{"compound": "P-doped TiN(111)/4H-SiC(0001) interface (P on Si site)", "system": "3.05×10¹⁴ per cm²", "method": "HSE06 hybrid DFT", "remark": "the reference site may not be converged; a lone dopant may differ; an idealized interface; the same calculation in r2SCAN failed its lab check on Si and Ge", "dopant segregation energy, 4H-SiC bulk to interface [eV]": -1.13}
{"compound": "Zn in place of Ge or Si at the interface of Si0.5Ge0.5 on Si(110)", "system": "1.19×10¹⁴ per cm²", "method": "r2SCAN meta-GGA", "remark": "the alloy is an ordered stand-in", "interface segregation energy E_seg with respect to bulk Si [eV]": -0.43, "energy of segregation to the interface from within Si₀.₅Ge₀.₅ [eV]": 0.04, "energy to move the dopant from the silicon interior to the Si₀.₅Ge₀.₅ interior [eV]": -0.48}